First-principles data

With r2SCAN+rVV10, we obtain for PbRb$_2$Cl$_4$F$_2$ [C2/m] a ⟨V$_{Bader}$⟩(Rb) of 26.8 Å3, a ⟨V$_{Bader}$⟩(Pb) of 15.0 Å3, a ⟨V$_{Bader}$⟩(Cl) of 30.6 Å3 and a ⟨V$_{Bader}$⟩(F) of 17.6 Å3.

With r2SCAN+rVV10, we obtain for Tl$_3$KSb$_2$Se$_6$ [C2/m] a ⟨V$_{Bader}$⟩(K) of 20.8 Å3, a ⟨V$_{Bader}$⟩(Tl) of 27.9 Å3, a ⟨V$_{Bader}$⟩(Sb) of 23.4 Å3 and a ⟨V$_{Bader}$⟩(Se) of 31.5 Å3.

Calculations on Heusler Ni$_2$MgSb with DFT-r2SCAN yield a ⟨V$_{Bader}$⟩(Mg) of 5.2 Å3, a ⟨V$_{Bader}$⟩(Ni) of 15.1 Å3 and a ⟨V$_{Bader}$⟩(Sb) of 21.7 Å3.

Calculations on C$_{28}$H$_{22}$Cl$_4$O$_4$ [P$\bar{1}$] with r2SCAN+rVV10 yield a ⟨V$_{Bader}$⟩(C) of 9.1 Å3, a ⟨V$_{Bader}$⟩(H) of 5.8 Å3, a ⟨V$_{Bader}$⟩(O) of 15.5 Å3 and a ⟨V$_{Bader}$⟩(Cl) of 29.4 Å3.

With DFT-r2SCAN, we obtain for Cu5O2(AsO4)2 [P-1] a ⟨V$_{Bader}$⟩(Cu) of 10.2 Å3, a ⟨V$_{Bader}$⟩(As) of 7.7 Å3 and a ⟨V$_{Bader}$⟩(O) of 13.0 Å3.

With DFT-r2SCAN, we obtain for Cu$_5$Mn [Cmmm] a ⟨V$_{Bader}$⟩(Mn) of 11.1 Å3 and a ⟨V$_{Bader}$⟩(Cu) of 12.2 Å3.

With DFT-r2SCAN, we obtain for ZrNb4Ir5 [P4/mmm] a ⟨V$_{Bader}$⟩(Zr) of 12.6 Å3, a ⟨V$_{Bader}$⟩(Nb) of 12.7 Å3 and a ⟨V$_{Bader}$⟩(Ir) of 19.7 Å3.

With DFT-r2SCAN, we obtain for PbB2O3F2 [P31m] a ⟨V$_{Bader}$⟩(Pb) of 20.6 Å3, a ⟨V$_{Bader}$⟩(B) of 1.1 Å3, a ⟨V$_{Bader}$⟩(O) of 12.4 Å3 and a ⟨V$_{Bader}$⟩(F) of 11.8 Å3.

With r2SCAN+U, we obtain for FeMgNaF$_6$ [P321] a ⟨V$_{Bader}$⟩(Na) of 8.0 Å3, a ⟨V$_{Bader}$⟩(Mg) of 4.6 Å3, a ⟨V$_{Bader}$⟩(Fe) of 7.2 Å3 and a ⟨V$_{Bader}$⟩(F) of 15.0 Å3.

Calculations on Bi$_2$Se$_3$ [P2$_1$/m] with r2SCAN+rVV10 yield a ⟨V$_{Bader}$⟩(Bi) of 24.0 Å3 and a ⟨V$_{Bader}$⟩(Se) of 34.8 Å3.

Calculations on PuPa$_2$LiS$_4$ [P2/m] with DFT-r2SCAN yield a ⟨V$_{Bader}$⟩(Li) of 3.8 Å3, a ⟨V$_{Bader}$⟩(Pa) of 21.8 Å3, a ⟨V$_{Bader}$⟩(Pu) of 20.1 Å3 and a ⟨V$_{Bader}$⟩(S) of 25.1 Å3.

Calculations on In$_9$Ni$_4$Sm$_{11}$ [Cmmm] with DFT-r2SCAN yield a ⟨V$_{Bader}$⟩(Sm) of 21.0 Å3, a ⟨V$_{Bader}$⟩(Ni) of 20.8 Å3 and a ⟨V$_{Bader}$⟩(In) of 31.0 Å3.

Calculations on Cs3BiPa2O9 [P-3m1] with DFT-r2SCAN yield a ⟨V$_{Bader}$⟩(Cs) of 27.3 Å3, a ⟨V$_{Bader}$⟩(Bi) of 13.4 Å3, a ⟨V$_{Bader}$⟩(Pa) of 15.7 Å3 and a ⟨V$_{Bader}$⟩(O) of 14.0 Å3.

Calculations on Y$_8$CTe$_4$S$_3$ [R$\bar{3}$m] with DFT-r2SCAN yield a ⟨V$_{Bader}$⟩(Y) of 16.2 Å3, a ⟨V$_{Bader}$⟩(C) of 23.1 Å3, a ⟨V$_{Bader}$⟩(Te) of 38.8 Å3 and a ⟨V$_{Bader}$⟩(S) of 28.0 Å3.

With DFT-r2SCAN, we obtain for AlCr$_8$V$_3$ [P3m1] a ⟨V$_{Bader}$⟩(V) of 11.1 Å3, a ⟨V$_{Bader}$⟩(Cr) of 13.2 Å3 and a ⟨V$_{Bader}$⟩(Al) of 9.3 Å3.

With DFT-r2SCAN, we obtain for Co$_4$Si [I4/m] a ⟨V$_{Bader}$⟩(Co) of 10.6 Å3 and a ⟨V$_{Bader}$⟩(Si) of 11.9 Å3.

Calculations on Ti$_4$CaS$_8$ [R$\bar{3}$m] with DFT-r2SCAN yield a ⟨V$_{Bader}$⟩(Ca) of 11.9 Å3, a ⟨V$_{Bader}$⟩(Ti) of 9.3 Å3 and a ⟨V$_{Bader}$⟩(S) of 26.6 Å3.

Calculations on ZnPtYLa [Amm2] with DFT-r2SCAN yield a ⟨V$_{Bader}$⟩(La) of 24.0 Å3, a ⟨V$_{Bader}$⟩(Y) of 17.7 Å3, a ⟨V$_{Bader}$⟩(Pt) of 32.3 Å3 and a ⟨V$_{Bader}$⟩(Zn) of 24.1 Å3.

Calculations on Mn2WSi [Fm-3m] with DFT-r2SCAN yield a ⟨V$_{Bader}$⟩(Mn) of 10.5 Å3, a ⟨V$_{Bader}$⟩(W) of 14.0 Å3 and a ⟨V$_{Bader}$⟩(Si) of 12.4 Å3.

Calculations on monoclinic CeI₆Sc₂ [C2/m, monoclinic] with r2SCAN+rVV10 yield a ⟨V$_{Bader}$⟩(Ce) of 24.3 Å3, a ⟨V$_{Bader}$⟩(Sc) of 13.5 Å3 and a ⟨V$_{Bader}$⟩(I) of 44.8 Å3.

With DFT-r2SCAN, we obtain for Au$_2$LaSi [Cmcm] a ⟨V$_{Bader}$⟩(La) of 20.7 Å3, a ⟨V$_{Bader}$⟩(Au) of 23.4 Å3 and a ⟨V$_{Bader}$⟩(Si) of 16.1 Å3.

Calculations on C$_{10}$H$_{10}$Cl$_4$OTi$_2$ [P2$_1$/c] with r2SCAN+rVV10 yield a ⟨V$_{Bader}$⟩(Ti) of 8.6 Å3, a ⟨V$_{Bader}$⟩(H) of 6.6 Å3, a ⟨V$_{Bader}$⟩(C) of 11.0 Å3, a ⟨V$_{Bader}$⟩(O) of 17.5 Å3 and a ⟨V$_{Bader}$⟩(Cl) of 34.5 Å3.

Calculations on ordered In$_{1.5}$Ga$_{0.5}$Bi [Pmc2$_1$] with r2SCAN+rVV10 yield a ⟨V$_{Bader}$⟩(In) of 25.7 Å3, a ⟨V$_{Bader}$⟩(Ga) of 23.2 Å3 and a ⟨V$_{Bader}$⟩(Bi) of 32.6 Å3.

With DFT-r2SCAN, we obtain for BaNiCuSi [P63mc] a ⟨V$_{Bader}$⟩(Ba) of 28.6 Å3, a ⟨V$_{Bader}$⟩(Ni) of 16.5 Å3, a ⟨V$_{Bader}$⟩(Cu) of 16.2 Å3 and a ⟨V$_{Bader}$⟩(Si) of 20.5 Å3.

With DFT-r2SCAN, we obtain for AcCH [C2/m] a ⟨V$_{Bader}$⟩(Ac) of 26.4 Å3, a ⟨V$_{Bader}$⟩(C) of 16.3 Å3 and a ⟨V$_{Bader}$⟩(H) of 12.2 Å3.

Calculations on Bi$_2$Au$_2$Pd [C2/m] with DFT-r2SCAN yield a ⟨V$_{Bader}$⟩(Pd) of 18.0 Å3, a ⟨V$_{Bader}$⟩(Au) of 22.3 Å3 and a ⟨V$_{Bader}$⟩(Bi) of 23.9 Å3.

Calculations on Pt$_{14}$NiNb [P4/mmm] with DFT-r2SCAN yield a ⟨V$_{Bader}$⟩(Nb) of 11.1 Å3, a ⟨V$_{Bader}$⟩(Ni) of 9.9 Å3 and a ⟨V$_{Bader}$⟩(Pt) of 15.8 Å3.

With DFT-r2SCAN, we obtain for Mn$_4$V$_3$Nb [Pmmm] a ⟨V$_{Bader}$⟩(Nb) of 15.4 Å3, a ⟨V$_{Bader}$⟩(V) of 11.9 Å3 and a ⟨V$_{Bader}$⟩(Mn) of 14.9 Å3.

Calculations on Pu$_3$CeNa$_3$S$_8$ [R$\bar{3}$m] with r2SCAN+rVV10 yield a ⟨V$_{Bader}$⟩(Na) of 9.4 Å3, a ⟨V$_{Bader}$⟩(Ce) of 18.3 Å3, a ⟨V$_{Bader}$⟩(Pu) of 20.4 Å3 and a ⟨V$_{Bader}$⟩(S) of 32.9 Å3.

Calculations on Nb$_2$P [Pmma] with DFT-r2SCAN yield a ⟨V$_{Bader}$⟩(Nb) of 15.1 Å3 and a ⟨V$_{Bader}$⟩(P) of 17.7 Å3.

Calculations on ZnAu$_2$Sr$_2$ [C2/m] with DFT-r2SCAN yield a ⟨V$_{Bader}$⟩(Sr) of 20.7 Å3, a ⟨V$_{Bader}$⟩(Au) of 35.1 Å3 and a ⟨V$_{Bader}$⟩(Zn) of 19.7 Å3.

Calculations on C$_{14}$H$_{15}$N$_3$ [Cc] with r2SCAN+rVV10 yield a ⟨V$_{Bader}$⟩(C) of 10.3 Å3, a ⟨V$_{Bader}$⟩(H) of 6.2 Å3 and a ⟨V$_{Bader}$⟩(N) of 13.4 Å3.